Computed values

Within DFT-r2SCAN, B4K6Nb3O24Ta3 in Pm is found to have a unit cell volume of 526.4 Å³, a number of formula units Z of 1 and a volume per atom of 13.16 Å³.
SiSn in Ama2 was studied in GFN1-xTB (tight binding), where its unit cell volume equals 426.7 Å³ and its number of atoms in the cell equals 16.